DFT results

## PdPt2TeS4Se (P1)
rVV10 results
unit cell volume (Z = 1): 184.3 Å³

## NaLiBi2O4 (C2)
r2SCAN meta-GGA results
unit cell volume: 249.9 Å³
number of atoms in the cell: 16

## LaRu4Sb12 (Im-3)
vdW-DF2 results
unit cell volume: 922.1 Å³
number of atoms in the cell: 34
volume per atom: 27.12 Å³

## zircon-type ScPO4 (I41/amd)
r2SCAN+rVV10 results
unit cell volume (Z = 4): 249.6 Å³

## La6CuAuAl6Si4 (P-62m)
PET-MAD-S 1.6 (machine-learned potential) results
unit cell volume (Z = 1): 405.4 Å³

## WN (R-3m)
DFT (PBE) results
unit cell volume (hexagonal axes): 190.8 Å³
number of formula units Z: 6
volume per atom: 15.90 Å³

## B1 RbCl
DFT (PBEsol) results
unit cell volume: 280.2 Å³
number of formula units Z: 4

## Co2PdS4 (Imma)
DFT (PBEsol) results
unit cell volume (28 atoms): 415.0 Å³

## Zr2Sn2S7Se (P3m1)
r2SCAN+D3(BJ) results
unit cell volume: 279.8 Å³
number of atoms in the cell: 12

## InGaAl2S6 (P-3m1)
DFT (PBEsol) results
unit cell volume: 196.1 Å³
number of formula units Z: 1
volume per atom: 19.61 Å³

## Hg2SeTe (R-3m)
PET-OMat-S (machine-learned potential) results
unit cell volume (hexagonal axes): 321.8 Å³
number of formula units Z: 3

## MgSnO3 (R3c)
r2SCAN meta-GGA results
unit cell volume (hexagonal axes, Z = 6): 333.6 Å³